{"formula": "ScP3O9", "sg": "P-6c2", "xc": "r²SCAN0", "unit cell volume (26 atoms) [Å³]": 389.2}
{"formula": "OsFe", "sg": "P-6m2", "xc": "DFT (r2SCAN)", "unit cell volume [Å³]": 26.08, "number of formula units Z": 1}
{"formula": "TiHfSi2O8", "sg": "I-4m2", "xc": "SevenNet-l3i5+D3(BJ) (machine-learned potential)", "unit cell volume [Å³]": 248.1, "number of atoms in the cell": 24}
{"formula": "VSrO3", "sg": "Cmcm", "xc": "r²SCAN+U", "unit cell volume (Z = 4) [Å³]": 365.6, "volume per atom [Å³]": 18.28}
{"formula": "Zr5Mg2O12", "sg": "P1", "xc": "DFT (r2SCAN)", "unit cell volume [Å³]": 219.8, "number of formula units Z": 1}
{"formula": "La9Co2Bi9", "sg": "I4/mmm", "xc": "DFT (r2SCAN)", "unit cell volume [Å³]": 1353, "number of formula units Z": 2, "volume per atom [Å³]": 33.83}
{"formula": "N8H32ClO32I7", "sg": "P1", "xc": "HSE06+D3", "unit cell volume (80 atoms) [Å³]": 880.8}
{"formula": "CuBr", "sg": "Fddd", "xc": "rev-vdW-DF2", "unit cell volume (Z = 16) [Å³]": 704.6}
{"formula": "RhNiKCl6", "sg": "P312", "xc": "PET-OMat-S (machine-learned potential)", "unit cell volume (9 atoms) [Å³]": 236.5}
{"formula": "Nb3Zr13N16", "sg": "P-6m2", "xc": "DFT (r2SCAN)", "unit cell volume [Å³]": 768.6, "number of formula units Z": 2, "volume per atom [Å³]": 12.01}
{"formula": "GeTe2", "sg": "P3221", "xc": "PBE+D3(BJ)", "unit cell volume (Z = 3) [Å³]": 279.1}
{"formula": "Ca6Pd5RhF24", "sg": "P-1", "xc": "hybrid DFT (HSE06)", "unit cell volume (36 atoms) [Å³]": 504.0, "volume per atom [Å³]": 14.00}
{"formula": "Ag4Si2TeSe5", "sg": "Cm", "xc": "DFT (r2SCAN)", "unit cell volume (24 atoms) [Å³]": 616.7}
{"formula": "CdGa2S4", "sg": "C2/m", "xc": "DFT (r2SCAN)", "unit cell volume [Å³]": 319.2, "number of atoms in the cell": 14}
{"formula": "NiCoFe2", "sg": "Pmmm", "xc": "EAM (force field)", "unit cell volume (4 atoms) [Å³]": 45.48}
{"formula": "C10H13Br2N", "sg": "Fdd2", "xc": "r²SCAN+rVV10", "unit cell volume (208 atoms) [Å³]": 2163}
{"formula": "Be7BP3", "sg": "P2221", "xc": "DFT (r2SCAN)", "unit cell volume (Z = 2) [Å³]": 245.7}
{"formula": "half-Heusler SnAuSc", "sg": "F-43m", "xc": "r²SCANh", "unit cell volume (Z = 4) [Å³]": 268.3}
{"formula": "La2Pd4Cu3", "sg": "Cmce", "xc": "DFT (r2SCAN)", "unit cell volume (Z = 4) [Å³]": 646.2}
{"formula": "CsCl-type CdSc", "xc": "DFT (r2SCAN)", "unit cell volume (Z = 1) [Å³]": 43.66, "volume per atom [Å³]": 21.83}
{"formula": "Cu2Sb", "sg": "P4/nmm", "xc": "AM05", "unit cell volume [Å³]": 94.50, "number of atoms in the cell": 6, "volume per atom [Å³]": 15.75}
{"formula": "VLaSb3", "sg": "Pbcm", "xc": "r²SCAN+rVV10", "unit cell volume [Å³]": 517.4, "number of formula units Z": 4, "volume per atom [Å³]": 25.87}
{"formula": "Nb2SnSSe5", "sg": "P3m1", "xc": "r²SCAN+D3(BJ)", "unit cell volume (9 atoms) [Å³]": 206.2}
{"formula": "PSeCl", "sg": "P3m1", "xc": "PBEsol+D3", "unit cell volume (Z = 1) [Å³]": 64.44, "volume per atom [Å³]": 21.48}
{"formula": "Ge2BiSbTe5", "sg": "Cm", "xc": "MACE-MPA-0 (machine-learned potential)", "unit cell volume (Z = 2) [Å³]": 596.8}
{"formula": "Zn2CdPtSc2", "sg": "Amm2", "xc": "DFT-PBEsol", "unit cell volume (24 atoms) [Å³]": 415.1, "volume per atom [Å³]": 17.30}
{"formula": "SnAgSr", "sg": "P-6m2", "xc": "hybrid DFT (HSE06)", "unit cell volume (Z = 1) [Å³]": 83.05, "volume per atom [Å³]": 27.68}
{"formula": "NaOH", "sg": "C2/c", "xc": "DFT-PBE", "unit cell volume (Z = 8) [Å³]": 274.1, "volume per atom [Å³]": 11.42}
{"formula": "AgRaSF", "sg": "P4/nmm", "xc": "hybrid DFT (HSE06)", "unit cell volume (8 atoms) [Å³]": 179.8}
{"formula": "HfGeO4", "sg": "Cmmm", "xc": "DFT-PBE", "unit cell volume [Å³]": 136.0, "number of atoms in the cell": 12, "volume per atom [Å³]": 11.33}
{"formula": "Ag2Mo2O7", "sg": "P-1", "xc": "r²SCAN+rVV10", "unit cell volume [Å³]": 289.2, "number of atoms in the cell": 22}
{"formula": "WZrLi6O8", "sg": "P2", "xc": "DFT (r2SCAN)", "unit cell volume (Z = 1) [Å³]": 151.5}